SrZn2Ga6 (space group P4/mmm) by DFT (r2SCAN) → density of electronic states at ε$_F$ 0.30 per eV per atom
Y$_5$BiSe$_5$ (space group C2/m) by r2SCAN+rVV10 → density of electronic states at ε$_F$ 0.31 per eV per atom
CsCdZnF$_6$ (space group Imma) by DFT (r2SCAN) → density of electronic states at ε$_F$ 0.25 per eV per atom
LaRu$_2$GeC (space group Cmcm) by DFT (r2SCAN) → density of electronic states at ε$_F$ 0.52 per eV per atom
Ruddlesden–Popper Sr$_3$Ir$_2$O$_7$ (space group I4/mmm) by DFT (r2SCAN) → density of electronic states at ε$_F$ 0.35 per eV per atom
La10In3Te3 (space group P-62m) by DFT (r2SCAN) → density of electronic states at ε$_F$ 0.82 per eV per atom
Ta$_5$Mn$_4$Ru (space group P4/mmm) by DFT (r2SCAN) → density of electronic states at ε$_F$ 0.28 per eV per atom
BaLaAu$_4$ (space group I$\bar{4}$m2) by DFT (r2SCAN) → density of electronic states at ε$_F$ 0.54 per eV per atom
GdRh$_4$Cd (space group F$\bar{4}$3m) by DFT (r2SCAN) → density of electronic states at ε$_F$ 0.83 per eV per atom
Y4InGaO (space group Cmcm) by DFT (r2SCAN) → density of electronic states at ε$_F$ 0.18 per eV per atom
ScPt$_5$ (space group C2/m) by DFT (r2SCAN) → density of electronic states at ε$_F$ 0.83 per eV per atom
Heusler Co$_2$MnGa by DFT (r2SCAN) → density of electronic states at ε$_F$ 0.60 per eV per atom
NdCo5P3 (neodymium cobalt phosphide) (space group #62) by DFT (r2SCAN) → density of electronic states at ε$_F$ 0.25 per eV per atom
Ca$_3$La$_2$YTe$_6$ (space group C2/m) by r2SCAN+rVV10 → density of electronic states at ε$_F$ 0.43 per eV per atom
Mg$_2$In (space group Pmmn) by DFT (r2SCAN) → density of electronic states at ε$_F$ 0.31 per eV per atom
CaLa2MgFe (space group P4/mmm) by DFT (r2SCAN) → density of electronic states at ε$_F$ 0.63 per eV per atom
Ta$_2$SeS$_2$ (space group P2$_1$/m) by DFT (r2SCAN) → density of electronic states at ε$_F$ 0.41 per eV per atom
LaCoZn (space group P$\bar{6}$2m) by DFT (r2SCAN) → density of electronic states at ε$_F$ 0.66 per eV per atom
PdCu$_2$Al$_4$ (space group I4/mmm) by DFT (r2SCAN) → density of electronic states at ε$_F$ 0.20 per eV per atom
Zr$_6$Co$_2$Ir (space group Immm) by DFT (r2SCAN) → density of electronic states at ε$_F$ 0.87 per eV per atom
La$_6$P$_3$SeS$_2$ (space group C2/m) by r2SCAN+rVV10 → density of electronic states at ε$_F$ 0.37 per eV per atom
Ba$_3$AgAu (space group P$\bar{1}$) by DFT (r2SCAN) → density of electronic states at ε$_F$ 0.89 per eV per atom
VNiPt (space group Pmmn) by DFT (r2SCAN) → density of electronic states at ε$_F$ 0.69 per eV per atom
CaAgAu$_3$ (space group Cmcm) by DFT (r2SCAN) → density of electronic states at ε$_F$ 0.27 per eV per atom
Mg6ZnAl (space group P-6m2) by DFT (r2SCAN) → density of electronic states at ε$_F$ 0.35 per eV per atom
TiIrSi (space group P-62m) by DFT (r2SCAN) → density of electronic states at ε$_F$ 0.63 per eV per atom
Sc$_2$Al$_3$Si$_2$ (space group C2/m) by DFT (r2SCAN) → density of electronic states at ε$_F$ 0.28 per eV per atom
Tl$_3$RuBr$_2$F$_6$ (space group C2/m) by DFT (r2SCAN) → density of electronic states at ε$_F$ 0.20 per eV per atom
ScNiZn (space group Cmcm) by DFT (r2SCAN) → density of electronic states at ε$_F$ 0.57 per eV per atom
TlCuZrTeS$_2$ (space group Cmcm) by r2SCAN+rVV10 → density of electronic states at ε$_F$ 0.070 per eV per atom
Ni$_6$SbSe$_2$ (space group I4mm) by DFT (r2SCAN) → density of electronic states at ε$_F$ 0.60 per eV per atom
MgAg$_3$In (space group P2$_1$/c) by DFT (r2SCAN) → density of electronic states at ε$_F$ 0.31 per eV per atom